Simulation summary

Formula; Space group; Method; Result
Rh2SbTe2; P63/mmc; r2SCAN+rVV10; "energy above hull 46 meV/atom; cohesive energy 4.35 eV/atom; states at Fermi level 0.40 per eV per atom; unenhanced Sommerfeld coefficient 4.65 mJ/(mol K²); density 8.76 g/cm³; formation energy with spin-orbit coupling -0.454 eV/atom"
intermetallic TiFeRuGa; I-4m2, tetragonal; DFT (r2SCAN); "energy above hull 89 meV/atom; cohesive energy 5.05 eV/atom; states at Fermi level 0.27 per eV per atom; unenhanced Sommerfeld coefficient 2.52 mJ/(mol K²); density 8.51 g/cm³"
intermetallic Zr6Co2Au; Immm, orthorhombic; DFT (r2SCAN); "energy above hull 69 meV/atom; cohesive energy 5.46 eV/atom; states at Fermi level 0.79 per eV per atom; unenhanced Sommerfeld coefficient 16.83 mJ/(mol K²); density 8.13 g/cm³; formation energy with spin-orbit coupling -0.252 eV/atom"
intermetallic Ba2CaSn2; C2/m, monoclinic; DFT (r2SCAN); "energy above hull 71 meV/atom; cohesive energy 3.30 eV/atom; states at Fermi level 0.08 per eV per atom; unenhanced Sommerfeld coefficient 0.90 mJ/(mol K²); density 4.65 g/cm³; formation energy with spin-orbit coupling -0.765 eV/atom"
Pt3Cu2Al; Cmmm; DFT (r2SCAN); "energy above hull 0.0 meV/atom; cohesive energy 5.31 eV/atom; states at Fermi level 0.31 per eV per atom; unenhanced Sommerfeld coefficient 4.38 mJ/(mol K²); density 14.98 g/cm³; formation energy with spin-orbit coupling -0.548 eV/atom"
Cu4AgSn; F-43m; DFT (r2SCAN); "energy above hull 51 meV/atom; cohesive energy 3.57 eV/atom; states at Fermi level 0.39 per eV per atom; unenhanced Sommerfeld coefficient 5.46 mJ/(mol K²); density 9.38 g/cm³; formation energy with spin-orbit coupling 0.053 eV/atom"
intermetallic Mg3RuPd2In3; P-62m, hexagonal; DFT (r2SCAN); "energy above hull 64 meV/atom; cohesive energy 3.36 eV/atom; states at Fermi level 0.35 per eV per atom; unenhanced Sommerfeld coefficient 7.47 mJ/(mol K²); density 7.29 g/cm³"
intermetallic La2Pd3Al4Sn; P-4m2, tetragonal; DFT (r2SCAN); "energy above hull 87 meV/atom; cohesive energy 4.59 eV/atom; states at Fermi level 0.59 per eV per atom; unenhanced Sommerfeld coefficient 13.8 mJ/(mol K²); density 6.64 g/cm³; formation energy with spin-orbit coupling -0.808 eV/atom"
intermetallic Sc3MgCo2; P4/mmm, tetragonal; DFT (r2SCAN); "energy above hull 0.0 meV/atom; cohesive energy 4.13 eV/atom; states at Fermi level 0.34 per eV per atom; unenhanced Sommerfeld coefficient 4.86 mJ/(mol K²); density 4.17 g/cm³"
Sc3Al2B2 (scandium aluminum boride); Cmmm, orthorhombic; DFT (r2SCAN); "energy above hull 25 meV/atom; cohesive energy 5.16 eV/atom; states at Fermi level 0.30 per eV per atom; unenhanced Sommerfeld coefficient 4.97 mJ/(mol K²); density 3.31 g/cm³"
Sr2IrZn3Sn4; P-4m2; DFT (r2SCAN); "energy above hull 110 meV/atom; cohesive energy 3.18 eV/atom; states at Fermi level 0.43 per eV per atom; unenhanced Sommerfeld coefficient 10.1 mJ/(mol K²); density 7.27 g/cm³; formation energy with spin-orbit coupling -0.363 eV/atom"
LaPdGeN; P4/nmm, tetragonal; DFT (r2SCAN); "energy above hull 0.0 meV/atom; cohesive energy 5.21 eV/atom; states at Fermi level 0.41 per eV per atom; unenhanced Sommerfeld coefficient 3.84 mJ/(mol K²); density 7.85 g/cm³"
VAuGa; C2/m; DFT (r2SCAN); "energy above hull 0.0 meV/atom; cohesive energy 3.90 eV/atom; states at Fermi level 0.32 per eV per atom; unenhanced Sommerfeld coefficient 2.25 mJ/(mol K²); density 11.21 g/cm³; formation energy with spin-orbit coupling -0.273 eV/atom"
BaScGe (barium scandium germanide); P4/nmm, tetragonal; DFT (r2SCAN); "energy above hull 40 meV/atom; cohesive energy 4.02 eV/atom; states at Fermi level 0.40 per eV per atom; unenhanced Sommerfeld coefficient 2.85 mJ/(mol K²); density 4.75 g/cm³"
CuRu2O6 (copper ruthenium oxide); P42/mnm, tetragonal; r2SCAN+U; "energy above hull 1 meV/atom; states at Fermi level 0.32 per eV per atom; unenhanced Sommerfeld coefficient 6.84 mJ/(mol K²); density 6.46 g/cm³"
AgIr5S8 (silver iridium sulfide); F-43m, cubic; DFT (r2SCAN); "energy above hull 104 meV/atom; cohesive energy 4.81 eV/atom; states at Fermi level 0.42 per eV per atom; unenhanced Sommerfeld coefficient 13.7 mJ/(mol K²); density 8.82 g/cm³; formation energy with spin-orbit coupling -0.372 eV/atom"
intermetallic YTaSn; P4/nmm, tetragonal; DFT (r2SCAN); "energy above hull 107 meV/atom; cohesive energy 5.58 eV/atom; states at Fermi level 0.39 per eV per atom; unenhanced Sommerfeld coefficient 2.76 mJ/(mol K²); density 9.04 g/cm³; formation energy with spin-orbit coupling -0.472 eV/atom"
intermetallic Sc6Ni5Al; Cmmm, orthorhombic; DFT (r2SCAN); "energy above hull 39 meV/atom; cohesive energy 4.70 eV/atom; states at Fermi level 0.70 per eV per atom; unenhanced Sommerfeld coefficient 19.7 mJ/(mol K²); density 5.03 g/cm³"
MgHf2FeIr2Al2; P-4m2, tetragonal; DFT (r2SCAN); "energy above hull 88 meV/atom; cohesive energy 5.74 eV/atom; states at Fermi level 0.45 per eV per atom; unenhanced Sommerfeld coefficient 8.48 mJ/(mol K²); density 11.55 g/cm³; formation energy with spin-orbit coupling -0.682 eV/atom"
intermetallic Ba2Zn7In; P-4m2, tetragonal; DFT (r2SCAN); "energy above hull 83 meV/atom; cohesive energy 1.91 eV/atom; states at Fermi level 0.70 per eV per atom; unenhanced Sommerfeld coefficient 16.6 mJ/(mol K²); density 6.17 g/cm³"
Ac3Mn2PuN6 (actinium manganese plutonium nitride); C2/m, monoclinic; DFT (r2SCAN); "energy above hull 104 meV/atom; cohesive energy 5.16 eV/atom; states at Fermi level 0.24 per eV per atom; unenhanced Sommerfeld coefficient 6.8 mJ/(mol K²); density 8.73 g/cm³; formation energy with spin-orbit coupling -1.093 eV/atom"
intermetallic MgIn2Sn5; Imm2, orthorhombic; DFT (r2SCAN); "energy above hull 158 meV/atom; cohesive energy 2.74 eV/atom; states at Fermi level 0.50 per eV per atom; unenhanced Sommerfeld coefficient 9.36 mJ/(mol K²); density 6.70 g/cm³; formation energy with spin-orbit coupling 0.112 eV/atom"
intermetallic LiZrPt; Cmcm, orthorhombic; DFT (r2SCAN); "energy above hull 0.0 meV/atom; cohesive energy 5.13 eV/atom; states at Fermi level 0.56 per eV per atom; unenhanced Sommerfeld coefficient 3.99 mJ/(mol K²); density 9.38 g/cm³; formation energy with spin-orbit coupling -0.810 eV/atom"
intermetallic Mn3Pd4Zn; I4/mmm, tetragonal; DFT (r2SCAN); "energy above hull 5 meV/atom; cohesive energy 4.00 eV/atom; states at Fermi level 0.14 per eV per atom; unenhanced Sommerfeld coefficient 2.56 mJ/(mol K²); density 9.36 g/cm³"